DFT results

crystal; symmetry; method; unit cell volume (Z = 1) [Å³]
PbSi3C2Ge2; P3m1; DFT (r2SCAN); 133.5